First-principles data

Q: What does DFT-r2SCAN give for ThAu2Hg [Fm-3m]?
A: The electrons per atom (filled shells, Hg 5d) is 9.9 and the band centre from the Fermi level (filled shells, Hg 5d) is -7.66 eV.

Task: estimate the DFT-r2SCAN result for hexagonal P2 Pt1 Th2 [P6_3/mmc, hexagonal].
Answer: electrons per atom (filled shells, P 3p) 3.6 and band centre from the Fermi level (filled shells, P 3p) -3.68 eV

Q: What does DFT-r2SCAN give for monoclinic Al7 Ga4 La3 [C2/m, monoclinic]?
A: The electrons per atom (filled shells, La 5d) is 2.4, the band centre from the Fermi level (filled shells, La 5d) is -2.55 eV, the electrons per atom (filled shells, La 4f) is 0.2, the band centre from the Fermi level (filled shells, La 4f) is -1.67 eV, the electrons per atom (filled shells, Ga 4s) is 1.0 and the band centre from the Fermi level (filled shells, Ga 4s) is -6.95 eV.

Task: estimate the DFT-r2SCAN result for LiEuP4O12 [C2/c].
Answer: electrons per atom (filled shells, O 2p) 5.0 and band centre from the valence band top (filled shells, O 2p) -2.70 eV

Task: estimate the DFT-r2SCAN result for cubic Co2 Cr1 Ge1 [Fm-3m, cubic].
Answer: electrons per atom (filled shells, Co 3d) 7.9, band centre from the Fermi level (filled shells, Co 3d) -2.08 eV, electrons per atom (filled shells, Cr 3d) 5.2, band centre from the Fermi level (filled shells, Cr 3d) -1.94 eV, electrons per atom (filled shells, Ge 4s) 1.4 and band centre from the Fermi level (filled shells, Ge 4s) -10.05 eV

Q: What does DFT-r2SCAN give for hexagonal B1 O3 Sb1 Sr3 [P6_3/mmc, hexagonal]?
A: The electrons per atom (filled shells, O 2p) is 5.1 and the band centre from the valence band top (filled shells, O 2p) is -4.16 eV.

Q: What does DFT-r2SCAN give for Ta8W [I4/mmm]?
A: The electrons per atom (filled shells, Ta 5d) is 4.0, the band centre from the Fermi level (filled shells, Ta 5d) is -1.78 eV, the electrons per atom (filled shells, W 5d) is 5.0 and the band centre from the Fermi level (filled shells, W 5d) is -1.98 eV.

Q: What does r2SCAN+rVV10 give for triclinic C15H9ClO2 [P-1, triclinic]?
A: The electrons per atom (filled shells, C 2p) is 2.7, the band centre from the valence band top (filled shells, C 2p) is -5.16 eV, the electrons per atom (filled shells, H 1s) is 0.7, the band centre from the valence band top (filled shells, H 1s) is -6.15 eV, the electrons per atom (filled shells, O 2p) is 4.2 and the band centre from the valence band top (filled shells, O 2p) is -4.35 eV.

Q: What does DFT-r2SCAN give for hexagonal Co3 Ga1 Nb2 [P6_3/mmc, hexagonal]?
A: The electrons per atom (filled shells, Ga 4p) is 2.7 and the band centre from the Fermi level (filled shells, Ga 4p) is -3.42 eV.

Task: estimate the DFT-r2SCAN result for rhombohedral Ni2 Ti2 Zn3 [R-3m, rhombohedral].
Answer: electrons per atom (filled shells, Ti 3d) 3.2, band centre from the Fermi level (filled shells, Ti 3d) -2.06 eV, electrons per atom (filled shells, Ni 3d) 8.9, band centre from the Fermi level (filled shells, Ni 3d) -2.56 eV, electrons per atom (filled shells, Zn 3d) 9.9 and band centre from the Fermi level (filled shells, Zn 3d) -7.58 eV

Task: estimate the DFT-r2SCAN result for tetragonal Cu2 Ti1 Zn3 [P4/mmm, tetragonal].
Answer: electrons per atom (filled shells, Ti 3d) 3.2, band centre from the Fermi level (filled shells, Ti 3d) -1.57 eV, electrons per atom (filled shells, Cu 3d) 9.8, band centre from the Fermi level (filled shells, Cu 3d) -3.36 eV, electrons per atom (filled shells, Zn 3d) 10 and band centre from the Fermi level (filled shells, Zn 3d) -7.57 eV

Q: What does DFT-r2SCAN give for Hf2TiFe2Pd2As4 [Pm]?
A: The electrons per atom (filled shells, Pd 4d) is 9.2, the band centre from the Fermi level (filled shells, Pd 4d) is -3.82 eV, the electrons per atom (filled shells, As 4s) is 1.6, the band centre from the Fermi level (filled shells, As 4s) is -12.12 eV, the electrons per atom (filled shells, As 4p) is 3.8 and the band centre from the Fermi level (filled shells, As 4p) is -4.25 eV.

Q: What does DFT-r2SCAN give for Ti3Nb3Sn2 [R32]?
A: The electrons per atom (filled shells, Ti 3d) is 2.9, the band centre from the Fermi level (filled shells, Ti 3d) is -1.40 eV, the electrons per atom (filled shells, Nb 4d) is 4.4, the band centre from the Fermi level (filled shells, Nb 4d) is -1.66 eV, the electrons per atom (filled shells, Sn 5s) is 1.3 and the band centre from the Fermi level (filled shells, Sn 5s) is -8.33 eV.

Task: estimate the r2SCAN+rVV10 result for tetragonal Ba2 Bi1 Sb2 [P4/mbm, tetragonal].
Answer: electrons per atom (filled shells, Sb 5s) 1.8, band centre from the Fermi level (filled shells, Sb 5s) -9.18 eV, electrons per atom (filled shells, Sb 5p) 4.1 and band centre from the Fermi level (filled shells, Sb 5p) -2.55 eV

Q: What does DFT-r2SCAN give for tetragonal Cl4 Cu2 Li1 Na1 [I-42m, tetragonal]?
A: The electrons per atom (filled shells, Cu 3d) is 9.9, the band centre from the valence band top (filled shells, Cu 3d) is -0.65 eV, the electrons per atom (filled shells, Cl 3p) is 5.7 and the band centre from the valence band top (filled shells, Cl 3p) is -4.45 eV.

Q: What does DFT-r2SCAN give for orthorhombic Ce1 Ge1 La1 Si1 [Amm2, orthorhombic]?
A: The electrons per atom (filled shells, La 5d) is 2.2, the band centre from the Fermi level (filled shells, La 5d) is -2.22 eV, the electrons per atom (filled shells, La 4f) is 0.2, the band centre from the Fermi level (filled shells, La 4f) is -1.62 eV, the electrons per atom (filled shells, Ce 5d) is 2.3 and the band centre from the Fermi level (filled shells, Ce 5d) is -1.84 eV.

Q: What does r2SCAN+rVV10 give for Tl2MgSnS4 [I-42m]?
A: The electrons per atom (filled shells, S 3p) is 4.8 and the band centre from the valence band top (filled shells, S 3p) is -2.34 eV.

Task: estimate the DFT-r2SCAN result for hexagonal Cu1 Ga1 Y1 [P6_3/mmc, hexagonal].
Answer: electrons per atom (filled shells, Ga 4p) 2.7 and band centre from the Fermi level (filled shells, Ga 4p) -2.03 eV

Task: estimate the r2SCAN+rVV10 result for triclinic C3H3N7O3 [P-1, triclinic].
Answer: electrons per atom (filled shells, C 2p) 2.3, band centre from the valence band top (filled shells, C 2p) -5.73 eV, electrons per atom (filled shells, H 1s) 0.6, band centre from the valence band top (filled shells, H 1s) -6.27 eV, electrons per atom (filled shells, O 2p) 4.2 and band centre from the valence band top (filled shells, O 2p) -4.25 eV

Task: estimate the r2SCAN+rVV10 result for orthorhombic Cs2 K1 Sb2 Sc1 [Ibam, orthorhombic].
Answer: electrons per atom (filled shells, Sb 5s) 1.7, band centre from the valence band top (filled shells, Sb 5s) -7.88 eV, electrons per atom (filled shells, Sb 5p) 4.5 and band centre from the valence band top (filled shells, Sb 5p) -1.02 eV

Task: estimate the r2SCAN+rVV10 result for Rb3K5Br8 [R-3m].
Answer: electrons per atom (filled shells, Rb 4p) 6.0, band centre from the valence band top (filled shells, Rb 4p) -8.68 eV, electrons per atom (filled shells, K 3p) 6.0, band centre from the valence band top (filled shells, K 3p) -11.45 eV, electrons per atom (filled shells, Br 4p) 5.8 and band centre from the valence band top (filled shells, Br 4p) -0.46 eV

Task: estimate the DFT-r2SCAN result for orthorhombic Ba6 Mg1 Zn2 [Immm, orthorhombic].
Answer: electrons per atom (filled shells, Ba 5p) 6.0, band centre from the Fermi level (filled shells, Ba 5p) -14.54 eV, electrons per atom (filled shells, Zn 3d) 10 and band centre from the Fermi level (filled shells, Zn 3d) -7.24 eV

Task: estimate the DFT-r2SCAN result for tetragonal Ba4 Ce3 O10 [I4/mmm, tetragonal].
Answer: electrons per atom (filled shells, O 2p) 4.9 and band centre from the valence band top (filled shells, O 2p) -1.44 eV

Task: estimate the r2SCAN+rVV10 result for tetragonal Ge1 Mn1 Se4 Tl2 [I-42m, tetragonal].
Answer: electrons per atom (filled shells, Tl 6s) 1.8, band centre from the valence band top (filled shells, Tl 6s) -4.60 eV, electrons per atom (filled shells, Tl 6p) 1.1, electrons per atom (filled shells, Mn 3d) 5.3, band centre from the valence band top (filled shells, Mn 3d) -2.81 eV and electrons per atom (filled shells, Ge 4s) 1.3